| Crystal | Symmetry | System | Functional | Remark | Result |
|---|---|---|---|---|---|
| Mg2 O1 S4 Zn3 | C2 | - | r2SCANh | - | alloy formation enthalpy from the C2 parent compounds Mg2Zn3O5 and Mg2Zn3S5 24.24 meV atom⁻¹ |
| Cu1 Fe1 Zn1 | P4/nmm | double counting: fixed, bands: pbesol, kelvin: 600 | PBEsol+DMFT at 600 K with a fixed double counting | - | minimum of the magnetic-ion character at the VBM and at the CBM (DMFT, 0 if gapless or if the gap is set by a wide band) 0.00 % |
| LaIr2Ge2 | P4/nmm | (101) surface, ending in 2 La over IrGe | r²SCAN | - | electron work function 2.25 eV |
| tetragonal yttrium pyrogermanate | - | mobile holes (h⁺) | HSE06 + spin-orbit coupling | The holes are so heavy that they may hop rather than move in bands, which the calculation assumes | Seebeck coefficient at 900 K and a carrier concentration of 1e+18 cm⁻³ 883 uV/K; Seebeck coefficient at 900 K and a carrier concentration of 1e+19 cm⁻³ 685 uV/K; Seebeck coefficient at 900 K and a carrier concentration of 1e+20 cm⁻³ 487 uV/K; Seebeck coefficient at 900 K and a carrier concentration of 1e+21 cm⁻³ 289 uV/K |
| Ag1 S2 V1 | P-6m2 | - | r²SCAN | - | average net Bader charge per Ag atom 0.30 e; average net Bader charge per V atom 1.44 e; average net Bader charge per S atom -0.87 e |
| Cs3Ce2SnS6 | C2/m | - | r2SCAN+rVV10 | - | max. atomic-sphere spin moment ms 0.56 μB |
| Bi2 In3 O8 | Pm | - | r²SCAN | - | density ρ 7.75 g/cc; formation energy ΔEcp relative to the most competing phases 92 meV atom⁻¹; E_coh per atom 4.14 eV per atom |
| As2 Ir1 Sr1 | Cmcm | - | r²SCAN | - | Re εr at 633 nm wavelength 0.45; ε″(633 nm) 11 |
| Ba2InSi | Amm2 | - | r²SCAN | - | ωp 1.80 eV; rms band velocity at the Fermi level 3.08 ×10⁵ m/s; resistivity–mean free path product (ρλ) 52.4 ×10⁻¹⁶ Ω m²; lowest plasma frequency ωp 0.82 eV; plasma frequency along the direction where it is highest 2.25 eV; figure of merit ρλ along the optimal transport axis 36.0 ×10⁻¹⁶ Ω m² |
| indium(I) iodide (InI) | Fm-3m | - | Meep, on r2SCAN with the gap of HSE06 | - | extinction ratio of the wire grid at 365 nm 21.7 dB; WGP transmittance at 365 nm 69 % |
| Ba1 Np1 O6 Ti1 | P-31c | - | r²SCAN | - | energy above the hull (EAH) 44 meV atom⁻¹; E_coh per atom 6.38 eV per atom; density ρ 5.94 g/cc; formation energy per atom including spin-orbit coupling -3.289 eV per atom |
| Al3 B1 P3 Sb1 | Amm2 | - | GW (G0W0 from PBE) | - | calculated band gap Eg 1.35 eV |